Simulation summary

BLYP predicts that cubic rubidium calcium fluoride has a volume of the conventional unit cell (Z = 1) of 94.15 Å³ and a volume per atom of 18.83 Å³.

PBEsol predicts that BaMoO2S in No. 123 has a volume of the conventional unit cell (Z = 1) of 79.50 Å³.

PBEsol predicts that RuCo2NiGe2 in P3m1 has a volume of the conventional unit cell (6 atoms) of 71.12 Å³.

HSEsol+SOC predicts that Sr2MgAlIn2 in No. 8 has a volume of the conventional unit cell of 336.7 Å³, a number of formula units Z of 2 and a volume per atom of 28.06 Å³.

mBEEF predicts that CdZnGeS4 in No. 82 has a volume of the conventional unit cell of 326.0 Å³ and a number of formula units Z of 2.

r²SCAN gives Cs3OI in No. 194 a volume of the conventional unit cell (10 atoms) of 412.8 Å³ and a volume per atom of 41.28 Å³.

vdW-DF-cx gives Ca6LaN2 in No. 164 a volume of the conventional unit cell of 264.4 Å³, a number of atoms in the cell of 9 and a volume per atom of 29.38 Å³.

AM05 predicts that Pd2Sn in No. 194 has a volume of the conventional unit cell of 98.11 Å³ and a number of atoms in the cell of 6.

PBEsol gives KLaTi2O6 in I-42m a volume of the conventional unit cell (20 atoms) of 234.6 Å³.

PBEsol predicts that CaMn2Sb2 in P-3m1 (remark: not the ground state) has a volume of the conventional unit cell (Z = 1) of 114.7 Å³.

r2SCAN+rVV10 gives Sc(AsF6)F2 in No. 2 a volume of the conventional unit cell of 530.4 Å³ and a number of atoms in the cell of 40.

PBEsol gives InGaPSb in No. 25 a volume of the conventional unit cell (4 atoms) of 107.3 Å³.

PBEsol gives In2GaAlSb4 in No. 156 a volume of the conventional unit cell of 253.4 Å³ and a number of formula units Z of 1.

LDA predicts that TlMgAlCl6 in No. 149 has a volume of the conventional unit cell (9 atoms) of 226.2 Å³.

r2SCAN+rVV10 gives cubic perovskite CsHgF3 a volume of the conventional unit cell of 94.65 Å³ and a number of formula units Z of 1.

PBEsol gives BaPdPO6 in No. 149 a volume of the conventional unit cell of 120.2 Å³ and a number of formula units Z of 1.